Computed values

Within MS-PBEl, monoclinic ordered Hf0.5Ti0.5S1.5Se0.5 in Cm (+3.6% shear strain between [001] and [010]) is found to have a calculated E_g (direct) of 0.424 eV.
cubic GaNaCs2Br6 in Fm-3m (on the lattice of Cs2NaInBr6) was studied in r2SCAN, where its Hill shear modulus equals 8.86 GPa, its VRH Young's modulus equals 21.88 GPa, its C11 equals 26.06 GPa, its C12 equals 7.63 GPa and its C44 equals 8.63 GPa.
Within PET-OMAD-S (machine-learned potential), tetragonal GaHgCdAgTe4 in I-4 is found to have a Hill shear modulus of 15.33 GPa, a VRH Young's modulus of 41.19 GPa, an ω_max(Γ) of the simulation cell of 193.3 cm⁻¹, an enthalpy of mixing ΔH_mix from the I-42m end members AgCd2GaTe4 and AgHg2GaTe4 of 0.805 meV atom⁻¹, a Poisson's ratio (Hill) of 0.343 and a polycrystalline longitudinal sound velocity of 3.154 km s⁻¹.
TiRhZn4 in F-43m was studied in r2SCAN, where its calculated E_g equals 0.00 eV.
The Hf self-interstitial in monoclinic Mo2HfO8 in C2/c was studied in r2SCAN with HSE06 band edges, where its N_unpaired (q = +4) equals 0.00, its N_unpaired (q = +3) equals 1, its N_unpaired (q = +2) equals 2, its N_unpaired (q = +1) equals 3, its N_unpaired (q = 0) equals 2 and its N_unpaired (q = -1) equals 5.
Within EAM (force field), tetragonal Pt3Mo in P4/mmm is found to have a volume per atom of 15.3 Å³ per atom.
Within HSE06, Al-site Ag (4-fold site) in mullite-type Al4Bi2O9 (1 in 8) is found to have a substitutional energy of 10.52 eV.
Within MACE-MPA-0 (machine-learned potential), Sc2CoNi5B4 in Cmmm (remark: doubtful: the cell and its end members may not have kept one structure) is found to have an enthalpy of mixing ΔH_mix from the P6/mmm end members ScCo3B2 and ScNi3B2 of -7.407 meV atom⁻¹.